First-principles data

We ran r²SCAN+rVV10 on the (041) surface of Zr4N [Cmce] and found that its γ_surf is 2.09 J/m².